ordered CaSn$_{2}$Se$_{2.5}$S$_{0.5}$ (space group Cmmm) by mBEEF -> ΔE$_{mix}$ vs. I4/mmm CaSn$_{2}$S$_{3}$ and I4/mmm CaSn$_{2}$Se$_{3}$ -2.697 meV atom⁻¹